Simulation summary

Within rigid-ion Morse (force field), MgCo₃O₄ (Amm2, #38) (remark: not the ground state) is found to have a unit cell volume of 200.5 Å³, a number of atoms in the cell of 16 and a volume per atom of 12.53 Å³.

Within r2SCAN+rVV10, SrPb₂O₂Br₂ (C2/m, #12) is found to have a cell volume V (Z = 2) of 354.3 Å³.

Within r2SCAN+rVV10, Ba3P14 (C2) is found to have a volume of the unit cell of 940.8 Å³ and a number of formula units Z of 2.

LiBeP (P6₃mc, #186) was studied in r2SCAN+rVV10, where its volume of the unit cell (6 atoms) equals 71.70 Å³.

langasite-type La₃Zn₃Ge₂SbO₁₄ was studied in r2SCAN, where its unit cell volume (23 atoms) equals 315.6 Å³.

BaSnP₂ (C2/c, #15) was studied in r2SCAN+rVV10, where its unit-cell volume (Z = 16) equals 1850 Å³.

Within PET-MAD-S 1.6 (machine-learned potential), CoP₃ (Im3̄, #204) is found to have a volume of the unit cell (32 atoms) of 460.1 Å³ and a volume per atom of 14.38 Å³.

Sn3S2Se4 (P-3m1) was studied in r2SCAN+rVV10, where its cell volume equals 228.0 Å³ and its number of atoms in the cell equals 9.

PdCuSn₂ (P3̄m1, #164) was studied in SevenNet-0 (machine-learned potential), where its conventional cell volume (Z = 1) equals 79.78 Å³.

Within r2SCAN, Hf₃CP (Cmcm, #63) is found to have a cell volume of 317.3 Å³ and a number of formula units Z of 4.

Within r2SCAN+U+rVV10, CoFeBrCl₄ (C2/m, #12) is found to have a volume of the conventional unit cell of 800.8 Å³ and a number of formula units Z of 4.

Within r2SCAN, VW₇ (P4/mmm, #123) is found to have a volume of the unit cell (Z = 1) of 124.6 Å³.

Within HSE06, YZrTi₂P₂ (I4mm, #107) is found to have a unit cell volume (Z = 2) of 209.8 Å³.

Within HSEsol, Mg₂HgTe₃ (Cc, #9) is found to have a volume of the unit cell (Z = 4) of 799.9 Å³.

Within MACE-MPA-0 (machine-learned potential), LiSr3SbO6 (R-3c) is found to have a unit cell volume (hexagonal axes, Z = 6) of 961.8 Å³.

Within r2SCAN, K₃Sc₂Bi₃ (Pmmn, #59) is found to have a unit cell volume (Z = 2) of 610.1 Å³ and a volume per atom of 38.13 Å³.

Within r2SCAN, NaZnBi (P4/nmm, #129) is found to have a unit cell volume of 154.0 Å³, a number of atoms in the cell of 6 and a volume per atom of 25.67 Å³.

ZrTeS₄ (C2/m, #12) was studied in r2SCAN+rVV10, where its cell volume equals 286.2 Å³ and its number of atoms in the cell equals 12.

AgCaYF₆ (P3, #143) was studied in HISS, where its unit cell volume equals 114.4 Å³ and its number of atoms in the cell equals 9.

IrTe3 (Pnnm) was studied in r2SCAN+rVV10, where its cell volume V (Z = 4) equals 413.4 Å³.

AgAuPb₄ (I422, #97) was studied in PBEsol, where its unit-cell volume (12 atoms) equals 304.8 Å³ and its volume per atom equals 25.40 Å³.

Within r2SCAN, Ti₃NbAl₆Pt₆ (Pmm2, #25) is found to have a unit cell volume (Z = 1) of 245.6 Å³.

Within r2SCAN, SrMn₂H₆ (P6/mmm, #191) is found to have a conventional cell volume (9 atoms) of 91.77 Å³ and a volume per atom of 10.20 Å³.

IrAgSi2 (Pmn21) was studied in PET-OMAD-S (machine-learned potential), where its unit cell volume (Z = 2) equals 120.7 Å³.

Within LDA, B2 YZn (Pm3̄m, #221) is found to have a unit cell volume (Z = 1) of 41.91 Å³.

YWN₃ (Ia3̄, #206) was studied in r2SCAN, where its cell volume V (160 atoms) equals 2141 Å³.

Within LDA, CoPdNi2N (P4/mmm) is found to have a cell volume (5 atoms) of 51.13 Å³.

Zn3Se2Te (P-3m1) was studied in PBE, where its unit cell volume (Z = 1) equals 124.7 Å³ and its volume per atom equals 20.78 Å³.

Rh₂TiSn (I4/mmm, #139) was studied in optB86b-vdW, where its unit cell volume (8 atoms) equals 124.2 Å³.

AlGe₂Te (P3̄m1, #164) was studied in r2SCAN+rVV10, where its unit-cell volume equals 213.5 Å³ and its number of formula units Z equals 2.

Within r2SCAN, Sc₄Bi₃Te (Cmmm, #65) is found to have a unit cell volume (Z = 2) of 427.8 Å³.

Within PBE, Ta2NbSi6 (C222) is found to have a cell volume V of 264.3 Å³, a number of atoms in the cell of 18 and a volume per atom of 14.68 Å³.